Simulation summary

Within r2SCAN, Na₈VP₄ (sodium vanadium phosphide) [No. 227] is found to have a volume of 22.7 Å³ per atom.

Within r2SCAN, BaSr₂TiO₅ (barium strontium titanium oxide) [No. 71] is found to have an electron Frohlich coupling of 4.57, an electron polaron binding of 296 meV, a hole Frohlich coupling of 4.22, a hole polaron binding of 280 meV and a mean longitudinal polar phonon of 61 meV.

Within r2SCAN, SrSc₂S₃ (strontium scandium sulfide) [No. 164] is found to have an interband ε2 (3 eV) of 0.68 and an interband ε2 (5 eV) of 6.3.

Within r2SCAN+rVV10, amorphous Ti₂₄.₁Al₆.₈Nb₃.₁O₆₆ (remark: a learned potential made the glass) is found to have a mean Born charge (Al) of 3.40 e, a mean Born charge (Nb) of 6.34 e, a mean Born charge (O) of -2.48 e and a mean Born charge (Ti) of 5.07 e.